First-principles data

With r²SCAN, we obtain for KHClF [Ima2, orthorhombic] a distance to the next valence band of 0.07 eV. Calculations on Na2ZnB2O5 [C2/c, monoclinic] with r²SCAN yield an electron density of states mass of 0.52 m_e, an effective density of conduction states at 300 K of 9.5e+18 per cm³, a distance to the next conduction band of 1.81 eV, a hole mass of 3.7 m_e, a hole density of states mass of 7.1 m_e and an effective density of valence states at 300 K of 4.8e+20 per cm³. With r²SCAN, we obtain for Sr2IrGa3 [P6_3/mmc, hexagonal] a field gradient Vzz (Sr) of 5.24 ×10²¹ V/m², a field gradient's asymmetry (Sr) of 0.00, a quadrupole coupling size (Sr) of 38.7 MHz, a highest NQR line (Sr) of 6.45 MHz, a field gradient Vzz (Ga) of -9.70 ×10²¹ V/m² and a field gradient's asymmetry (Ga) of 0.25. Calculations on Ag2BiScSe4 [P2/m] with r2SCAN+SOC (remark: The undoped crystal's own electrons and holes change the coefficient by 10 μV/K or more up to 10¹⁸ per cm³ at 600 K and up to 10¹⁹ at 900 K, and the second set's often at heavier doping and lower temperature too. Those values hang on the gap, and on giving electrons and holes the same relaxation time. r2SCAN usually makes a gap too narrow. HSE06 gives these bands a gap of 0.70 eV) yield a undoped Seebeck coefficient (best conducting, 300 K) of 458 μV/K, a undoped Seebeck coefficient (best conducting, 600 K) of 239 μV/K, a undoped Seebeck coefficient (best conducting, 900 K) of 166 μV/K, a undoped Seebeck coefficient (second, 300 K) of -537 μV/K, a undoped Seebeck coefficient (second, 600 K) of -314 μV/K and a undoped Seebeck coefficient (second, 900 K) of -144 μV/K.